{"compound": "Al0.633V0.367Sb", "space_group": "F-43m, #216", "system": "random-alloy phase", "method": "r2SCAN+rVV10", "heat of formation [eV per atom]": 0.01}